r2SCAN+D3(BJ) predicts that YInGe<sub>2</sub>O<sub>7</sub> (space group C2) has a cell volume V of 292.7 Å³, a number of atoms in the cell of 22 and a volume per atom of 13.31 Å³. r2SCAN predicts that YNb<sub>2</sub>Ir<sub>2</sub> (space group I4/mmm) has a unit cell volume (Z = 2) of 204.7 Å³ and a volume per atom of 20.47 Å³. revPBE gives cubic BaZrO3 (space group Pm-3m) a volume of the unit cell (5 atoms) of 76.84 Å³. PBE predicts that Ca<sub>5</sub>Ag<sub>3</sub> (space group I4/mcm) has a volume of the conventional unit cell (32 atoms) of 959.4 Å³. PBEsol predicts that NiRh<sub>7</sub>Pd<sub>2</sub> (space group C2) has a unit cell volume (20 atoms) of 268.8 Å³. HSE06 predicts that MgHg3ZnTe5 (space group R3m) has a conventional cell volume (hexagonal axes) of 1013 Å³ and a number of formula units Z of 3. PBEsol predicts that CsTl<sub>2</sub>NbTe<sub>4</sub> (space group I-42m) has a unit cell volume (16 atoms) of 605.6 Å³. r2SCAN+rVV10 predicts that K<sub>2</sub>Zn<sub>3</sub>Cl<sub>8</sub> (space group C2/m) has a unit cell volume (Z = 2) of 698.4 Å³. r2SCAN gives Mo3P (space group I-42m) a cell volume of 462.4 Å³ and a number of formula units Z of 8. r2SCAN+rVV10 predicts that K3SiPo3 (space group C2/c) has a cell volume of 2143 Å³ and a number of formula units Z of 8. r2SCAN gives Ba2IrO4 (space group I4/mmm) a cell volume of 215.2 Å³ and a number of formula units Z of 2. PBEsol predicts that Ti<sub>3</sub>Mo<sub>2</sub>Ge<sub>3</sub>C<sub>8</sub> (space group P3m1) has a unit cell volume of 199.8 Å³, a number of formula units Z of 1 and a volume per atom of 12.49 Å³. r2SCANh gives Ca<sub>2</sub>TiSn(SO<sub>4</sub>)<sub>6</sub> (space group R3) a unit cell volume (hexagonal axes, Z = 3) of 1511 Å³. PET-MAD-S 1.6 (machine-learned potential) gives Al (aluminum) (space group R-3m) a cell volume (hexagonal axes) of 848.5 Å³ and a number of atoms in the cell of 36. r2SCAN gives Li3B3Te2O12 (space group Ia-3d) a conventional cell volume of 1384 Å³, a number of atoms in the cell of 160 and a volume per atom of 8.650 Å³. HSE06 gives BeNiF<sub>6</sub> (space group R-3) a volume of the unit cell (hexagonal axes) of 226.3 Å³ and a number of atoms in the cell of 24. r2SCAN gives CuPd<sub>5</sub>S<sub>8</sub> (space group F-43m) a conventional cell volume (Z = 4) of 1000 Å³. r2SCAN+rVV10 predicts that BiCu<sub>2</sub>GaSe<sub>4</sub> (space group I-42m) has a unit cell volume of 387.8 Å³ and a number of atoms in the cell of 16. PBE predicts that body-centered cubic technetium has a conventional cell volume of 29.15 Å³, a number of atoms in the cell of 2 and a volume per atom of 14.57 Å³. PBE predicts that PtPdGe2 (space group Pmn21) has a volume of the unit cell of 133.8 Å³ and a number of formula units Z of 2. r2SCAN+SOC gives Nb<sub>3</sub>Ag<sub>2</sub> (space group I4/mmm) a unit cell volume (10 atoms) of 176.8 Å³ and a volume per atom of 17.68 Å³. r2SCAN+rVV10 gives Rb<sub>2</sub>Tm<sub>2</sub>PuS<sub>6</sub> (space group C2/m) a unit cell volume (22 atoms) of 627.4 Å³. HISS predicts that La<sub>2</sub>Zn<sub>3</sub>Al (space group Cm) has a conventional cell volume (Z = 2) of 277.0 Å³. r2SCAN gives YScIn2 (space group P4/mmm) a cell volume of 97.52 Å³ and a number of formula units Z of 1. r2SCAN predicts that KBaMo<sub>6</sub>Te<sub>6</sub> (space group P-6) has a unit cell volume of 375.2 Å³ and a number of formula units Z of 1. PBE+D3(BJ) predicts that Bi2Te2Se (space group R-3m) has a cell volume V (hexagonal axes) of 473.5 Å³, a number of formula units Z of 3 and a volume per atom of 31.56 Å³. r2SCAN predicts that Mg<sub>2</sub>WMoN<sub>4</sub> (space group P-6m2) has a volume of the conventional unit cell of 77.41 Å³ and a number of atoms in the cell of 8. PBEsol gives ZnAl<sub>2</sub>GeO<sub>6</sub> (space group P-6m2) a volume of the conventional unit cell (10 atoms) of 103.8 Å³ and a volume per atom of 10.38 Å³. LAK gives rock-salt ZrC (space group Fm-3m) a volume of the unit cell (8 atoms) of 106.9 Å³ and a volume per atom of 13.36 Å³. MACE-MPA-0 (machine-learned potential) gives Te<sub>3</sub>SeO<sub>8</sub> (space group C2) a unit cell volume of 385.4 Å³ and a number of atoms in the cell of 24. PET-OMat-S (machine-learned potential) gives Nb<sub>6</sub>MnTl (space group Pm-3) a unit cell volume (8 atoms) of 143.2 Å³. r2SCAN gives ScAu<sub>2</sub> (space group I4/mmm) a unit cell volume of 109.9 Å³ and a number of atoms in the cell of 6.